Q: What does r²SCAN+rVV10 give for KAcS2 (space group P4/mmm)?
A: The net moment is 0.0 μB per atom.

Q: What does r²SCAN+rVV10 with HSE06 band edges give for the zircon-type YVO$_4$ (100)/Pb (001) interface?
A: The electron barrier is 0.31 eV.

Task: estimate the SevenNet-l3i5 (machine-learned potential) result for Al$_2$Cr$_2$C$_3$ (space group C2/m, monoclinic).
Answer: bulk modulus 143 GPa

Task: estimate the DFT-r2SCAN result for indium (space group P4$_1$32, cubic).
Answer: colour CIELAB (L*) 96, colour CIELAB (a*) 0.00, colour CIELAB (b*) 0.00 and colour CIELAB (C*) 0.00